Simulation summary

Fe4RuAl5 [P4/mmm]
functional: r²SCAN
modulus of rigidity (G): 101 GPa
Young's modulus of elasticity: 247 GPa
Poisson's coefficient ν: 0.22
crystal density: 6.00 g/cm^3
bulk modulus −V(∂P/∂V): 146 GPa
universal anisotropy index A^U: 0.62